| formula | space group | method | magnetic moment per formula unit [μB] |
|---|---|---|---|
| SnV16S24 | P-1 | DFT-r2SCAN | 0.11 |
| Li2Ti2VN5 | P-1 | DFT-r2SCAN | 0.00 |